[anisotropic Eliashberg theory in PBEsol] LiMg2Zr in P4/mmm: superconducting temperature by anisotropic Eliashberg theory = 2.9 K